scheelite-type BaWO₄; PBEsol; unit cell volume (Z = 4) 394.7 Å³